Pt$_2$NiY$_2$ (Immm); r2SCAN meta-GGA; principal EFG component V$_{zz}$ at the Y site -5.25 ×10²¹ V/m²; electric field gradient asymmetry η at the yttrium nucleus 0.41; principal EFG component V$_{zz}$ at the Ni site 2.53 ×10²¹ V/m²; electric field gradient asymmetry η at the nickel nucleus 0.45; magnitude of e²qQ/h at the Ni site 9.90 MHz; highest ν$_{NQR}$(Ni) 5.12 MHz
Cr2ReO6 (P42/mnm); r2SCAN+U; μ_0M_s 0.88 T
FeCr$_2$P$_3$ (P2$_1$/c); r2SCAN meta-GGA; maximum atomic magnetic moment μ$_{max}$ 1.85 μ_B; μ_0M_s 0.80 T; abs((N_↑ − N_↓)/(N_↑ + N_↓)) at E$_F$ 63 %; energy by which FM order is favored over the best competing order 9.5 meV per magnetic atom
Au$_4$Ge$_5$P$_3$ (P1); r2SCAN meta-GGA; bulk elastic modulus 84 GPa
Ta$_2$TiSi (Cmcm); r2SCAN meta-GGA; bulk elastic modulus 180 GPa
LiAc2USe6 (R3); r2SCAN+rVV10; principal EFG component V$_{zz}$ at the Li site 0.026 ×10²¹ V/m²; electric field gradient asymmetry η at the lithium nucleus 0.00; magnitude of e²qQ/h at the Li site 0.025 MHz; highest ν$_{NQR}$(Li) 0.013 MHz
AgGaSnSe4 (I-4); r2SCAN+rVV10; average Bader volume of Ag 23.2 Å³; average Bader volume of Ga 14.7 Å³; average Bader volume of Sn 21.4 Å³; average Bader volume of Se 31.9 Å³
Ba2GeS4 (Pnma), holes; r2SCAN with spin–orbit coupling; maximum S²σ/τ at 300 K 17 ×10¹⁰ W/(m K² s); maximum S²σ/τ at 600 K 35 ×10¹⁰ W/(m K² s); maximum S²σ/τ at 900 K 44 ×10¹⁰ W/(m K² s)
Ga$_2$Ag$_2$Te$_3$S (C2); HSE06 with spin–orbit coupling; intrinsic carrier concentration at 900 K 5e+15 cm^-3
K$_3$IBr$_2$ (P$\bar{3}$m1); r2SCAN+rVV10 shifted to the HSE06 gap; static refractive index n(0) 1.66; high-frequency dielectric constant ε$_∞$ 2.75; refractive index at a wavelength of 589 nm 1.69; static electronic birefringence 0.002; birefringence at 589 nm 0.003; Abbe number V$_d$ 33
Ti$_4$ON (I4$_1$md); r2SCAN meta-GGA; average Bader volume of Ti 13.0 Å³; average Bader volume of O 9.7 Å³; average Bader volume of N 11.6 Å³
InGeCrF$_6$ (P3), -1.5% uniaxial strain along [11-20]; rVV10; magnetization M 0.33 μB/atom
La4InSbS9 (P41212); r2SCAN, corrected for spin-orbit coupling; ΔH$_f$ -1.88 eV/atom
Pb$_4$B$_2$O$_{10}$S (P2$_1$/c), on the r2SCAN structure; PBE0; calculated E$_g$ 4.92 eV; vs experiment: band gap 4.03 eV (monoclinic)
CoNi3Ge4 (Pm); r2SCAN meta-GGA; worst-axis ρ$_{0λ}$ 33.6 ×10⁻¹⁶ Ω m²
NiRhMg$_4$ (I422), neutral vacancy on the Mg sublattice, 24-atom cell; r2SCAN meta-GGA; average nearest-neighbor outward relaxation at the defect site -0.019 Å; largest displacement of a host atom 0.174 Å